DFT results

| Crystal | Symmetry | Method | Result |
|---|---|---|---|
| InMgLaGe2 | #156 | r2SCAN | cell volume V (Z = 1) 126.2 Å³ |
| Pr3Mn4PbO12 | Pm | PBE+U | cell volume V 244.6 Å³; number of atoms in the cell 20 |
| Zn2Pt4ScYSr2 | #21 | r2SCAN+SOC | cell volume V (Z = 2) 439.1 Å³ |
| Ga3AgAs2Se2 | #115 | r2SCAN | cell volume V 190.9 Å³; number of formula units Z 1 |
| Nb2Ta2C2TeS | #25 | revPBE | cell volume V 121.2 Å³; number of formula units Z 1 |
| VCrRh2 | P4/mmm | r2SCAN | cell volume V 53.84 Å³; number of formula units Z 1 |
| Zr4N2O5 | #108 | PBEsol | cell volume V 1035 Å³; number of formula units Z 8 |
| MgCd2TeSe2 | Cmc21 | r2SCAN+rVV10 | cell volume V (Z = 4) 713.3 Å³ |
| Heusler Mn2VAl | Fm-3m | revPBE | cell volume V 200.0 Å³; number of atoms in the cell 16 |
| NaBS2 | #160 | PET-OMAD-S (machine-learned potential) | cell volume V (hexagonal axes) 210.1 Å³; number of atoms in the cell 12; volume per atom 17.51 Å³ |
| Ni2I3Br | #12 | r2SCAN+U+rVV10 | cell volume V 688.3 Å³; number of atoms in the cell 24 |
| PtMn5 | #65 | PBEsol | cell volume V 140.2 Å³; number of formula units Z 2 |
| IrCo4Ni3 | P3m1 | HSE06 | cell volume V 97.29 Å³; number of formula units Z 1 |
| K2Fr4IBr5 | #8 | PBEsol | cell volume V 1096 Å³; number of formula units Z 2; volume per atom 45.67 Å³ |
| ZrOTe | P4/nmm | HSE06 | cell volume V (6 atoms) 124.6 Å³ |
| TaIr | Cmcm | PBEsol | cell volume V (Z = 4) 129.0 Å³ |
| Cu6Co | #166 | PBEsol | cell volume V (hexagonal axes) 234.6 Å³; number of formula units Z 3 |
| Pd2Al2Si | P-3m1 | r2SCAN | cell volume V (Z = 1) 77.65 Å³; volume per atom 15.53 Å³ |
| CoZrGe2Si2 | #160 | HSE06 | cell volume V (hexagonal axes, 18 atoms) 290.0 Å³; volume per atom 16.11 Å³ |
| Li4NF | #88 | PBEsol | cell volume V (24 atoms) 229.7 Å³ |
| NbLu2LiO6 | #146 | HSE06 | cell volume V (hexagonal axes, 30 atoms) 385.6 Å³ |
| Li3CrO4 | P2/c | r2SCAN+U | cell volume V 131.8 Å³; number of atoms in the cell 16; volume per atom 8.240 Å³ |
| NpCs2Cl6 | #225 | r2SCAN | cell volume V 1225 Å³; number of atoms in the cell 36 |
| TiMo | Pmm2 | EAM (force field) | cell volume V (Z = 4) 132.1 Å³; volume per atom 16.51 Å³ |